First-principles data

Zr$_3$PdPt$_2$Sn$_3$ (space group P3m1, trigonal)
functional: GGA-PBE
density ρ: 9.49 g/cm³
energy above the lowest-energy combination of other phases: 0 meV atom⁻¹
cohesive energy (E$_{coh}$): 5.71 eV/atom

A-La$_2$O$_3$, uniaxial [11$\bar{2}$0] strain of -1%
functional: GGA-PBEsol
lowest Γ-point phonon frequency excluding acoustic modes (imaginary reported as negative): 103.6 cm⁻¹
average lattice thermal conductivity at room temperature: 3.796 W/(m K)
κ$_L$ (⊥ c, 300 K): 3.863 W/(m K)
c-axis component of the lattice thermal conductivity tensor at room temperature: 3.662 W/(m K)
average lattice thermal conductivity of the isotopically pure crystal at room temperature: 3.797 W/(m K)